First-principles data

crystal, symmetry, functional, remark, result
NbVC2, R-3m, GGA-PBEsol, -, "unit-cell volume (hexagonal axes, 12 atoms) 119.1 Å³"
Pb3HgZn3S7, R3m, PET-OMat-S (machine-learned potential), -, "cell volume V (hexagonal axes, Z = 3) 1135 Å³"
Ru2Ir2Co, Immm, HSE, doubtful, cell volume V (10 atoms) 134.6 Å³
NiCu3, I4/mmm, r²SCAN, -, conventional cell volume (Z = 2) 89.03 Å³
CaScMg2Au4, R-3m, r²SCAN, -, "unit cell volume (hexagonal axes, Z = 3) 469.4 Å³"
Hf16C15, R-3m, r²SCAN, -, "conventional cell volume (hexagonal axes, Z = 3) 1200 Å³"
Ti5Co4Ag, P4/mmm, GGA-PBEsol, -, conventional cell volume (Z = 1) 134.3 Å³
CaZnSi3, I4mm, HSE, -, unit cell volume 185.2 Å³; number of atoms in the cell 10